formula  symmetry  functional  mass density [g/cm3]  energy above the convex hull of competing phases [meV atom⁻¹]  E_coh [eV/atom]  DOS at E_F [per eV per atom]
Ca7Tl3N2  Cmmm  DFT-PBE  5.08  5  3.12  0.48
rhombohedral HgPt  #166  DFT-r2SCAN  18.16  153  3.00  0.42